compound; space group; case; theory; remark; result
Ca2Zr7O16; R-3; neutral Zr vacancy, site 18f at 0.0 0.37 0.89, Zr-rich; r2SCAN; -; change in net magnetisation 0.0 Bohr magnetons
CuCrHfS4; P2; -; r²SCAN shifted to the HSE06 gap; -; "calculated absorption onset energy minus bandgap 0.22 eV; E_onset (direct absorption, α = 10/μm) 2.12 eV; optical absorption coefficient for vertical transitions at a wavelength of 589 nm 8.5 per μm; ideal solar cell efficiency η (thickness L = 0.5 μm, direct absorption) 23.0 %"
HoPd₂Ge₂; I4/mmm; -; r2SCAN; metallic, and in good metals electrons carry most of the heat; "κel at 300 K from the Wiedemann–Franz relation 34 W/m-K; ratio of bulk to shear moduli (K/G) 3.34; longitudinal elastic wave velocity (vl) 4.28 km/s; shear sound velocity 1.98 km/s; average sound velocity 2.23 km/s; TD 253 K; glass limit of κ_lat 0.67 W/m-K"
MgZn₇O₈; Cm; N_O center, 2a (0.28, 0, 0.67), allowed μi giving the lowest defect ΔHf; r²SCAN with HSE06 band edges; -; energy of defect formation with the Fermi level at the gap centre 2.39 eV
Sr₄RhPd; C2/c; -; r2SCAN; -; "average Bader charge of Sr 1.07 e; average Bader charge of Rh -2.07 e; average Bader charge of Pd -2.21 e"
BaCa₂O₃; P3̄m1; calculated at 300 K; r2SCAN; -; "phonon thermal conductivity along the a axis 4.3 W/m-K; lattice thermal conductivity along the b axis 4.3 W/m-K; LTC along the c-axis 3.3 W/m-K"
amorphous Nb58Si42 oxide; -; -; r²SCAN+rVV10; "a learned potential made the glass; the cells have voids"; "optical dielectric constant 3.29; relative permittivity εr (static) 12.5"
La₂ZnSe₄; P2₁/m; -; r²SCAN+rVV10 shifted to the HSE06 gap; -; "refractive index along the b axis at 589 nm 3.01; refractive index at 589 nm normal to the bc plane 3.08; refractive index for 589 nm light polarised parallel to the c-axis 3.13"
amorphous Sb29Ge20Si20Te31; -; -; r²SCAN+rVV10; "a learned potential made the glass; this method failed its lab check; its conductivities tend to be low"; "κAF(100 K) 0.135 W/m-K; κAF(150 K) 0.141 W/m-K; κAF(200 K) 0.144 W/m-K; κAF(250 K) 0.145 W/m-K; κAF(400 K) 0.147 W/m-K; κAF(500 K) 0.147 W/m-K"
Zr8C2N; C2/m; (001) surface, ending in Zr4C over N; r2SCAN; -; outward relaxation of surface C atoms relative to the slab center -0.05 Å
cubic double perovskite Ba₂MgWO₆; -; V_O center; DD-RSH-CAM; further charges may be stable; "(+1/+2) thermodynamic transition level above the valence band edge 4.07 eV; (+1/+2) thermodynamic transition level below the conduction band edge 1.45 eV; (0/+1) thermodynamic transition level above the valence band edge 4.78 eV"
ZrPdAu₄; C2/m; -; r2SCAN; -; resistivity–mean free path product along the worst axis 25.5 ×10⁻¹⁶ Ω m²
ZnPt₃O₇; R3̄; -; r2SCAN; -; E_f -0.77 eV atom⁻¹
4H-SiC(0001)–InP₃ interface; -; -; r²SCAN with HSE06 band edges; this method failed its lab check; "electron Schottky barrier 0.93 eV; hole Schottky barrier 2.20 eV"
orthorhombic KCN; Pmmn; negative charge carriers (e⁻); r²SCAN with spin–orbit coupling; -; "thermoelectric power (TEP) at 900 K with doping of 1e+18 per cubic centimetre -734 μV/K; thermoelectric power (TEP) at 900 K with doping of 1e+19 per cubic centimetre -536 μV/K; thermoelectric power (TEP) at 900 K with doping of 1e+20 per cubic centimetre -342 μV/K; thermoelectric power (TEP) at 900 K with doping of 1e+21 per cubic centimetre -172 μV/K"
SiPN3; P21; -; GW (G₀W₀@r²SCAN); -; "calculated minimum direct band gap 6.83 eV; Z(VBM) 0.80; CBM quasiparticle weight Z 0.83"
CsNaTiO₃; Cmcm; Cs_Na center; r²SCAN with HSE06 band edges; -; "no-phonon line energy for electron trapping by the defect in charge state +1 4.33 eV; reorganization energy for electron capture by the q = +1 defect 1.50 eV; average phonon energy for electron capture in charge state +1 60 meV; lower bound to the Huang-Rhys S factor for electron capture at a centre in charge state +1 24.8; classical electron capture barrier ΔEb (initial charge +1) 1.33 eV; peak emission energy Eem for electron capture at charge +1 (if radiative) 2.83 eV"
a-Y₀.₅Zr₀.₅O₁.₂₇N₀.₃₂ on top of GaN; -; -; r²SCAN with hybrid band edges; a learned potential made the glass; valence-band offset (GaN minus Y₀.₅Zr₀.₅O₁.₂₇N₀.₃₂) 0.112 eV
Fe₁₄GaAl; Cmmm; -; r2SCAN; -; "principal EFG component Vzz at the Ga site 2.42 ×10²¹ V/m²; η of the EFG at Ga 0.52; absolute value of the nuclear quadrupole coupling constant of gallium 10.0 MHz; position of the highest-frequency peak in the gallium NQR spectrum 5.23 MHz; principal EFG component Vzz at the Al site 1.21 ×10²¹ V/m²; η of the EFG at Al 0.36"
Ti₄C₃P; R3̄m; -; r2SCAN; -; bulk elastic modulus 221 GPa
Cs2SrInSb2; Ibam; -; r²SCAN+rVV10; -; Fermi-level density of states 0.28 per eV per atom
Ce₃ZnS₆; Cmc2₁; -; r2SCAN; -; net magnetization 0.20 Bohr magnetons per atom
VIr8; I4/mmm; -; r2SCAN; -; "DOS(EF) (with SOC) 0.81 per eV per atom; E_coh with spin-orbit coupling 6.42 eV atom⁻¹"
Ti₂PdAgGa₄; Amm2; -; WC; -; electronic density of states near the Fermi level (within about 0.2 eV) 0.700 states/eV per atom